{"formula": "Tb2Al3Si2", "sg": "C2/m, monoclinic", "xc": "r²SCAN", "nearest-neighbour Si–Si distance [Å]": 2.38, "first-neighbor distance r(Al–Si) [Å]": 2.61, "first-neighbor distance r(Tb–Si) [Å]": 2.89}